{"compound": "tetragonal intermetallic PdMn", "space_group": "P4/mmm, tetragonal", "method": "PBEsol", "unit-cell volume [Å³]": 27.89, "number of formula units Z": 1}
{"compound": "trigonal Cd5HgS5Se", "space_group": "P31m, trigonal", "method": "PBEsol+D3", "unit-cell volume [Å³]": 298.2, "number of formula units Z": 1}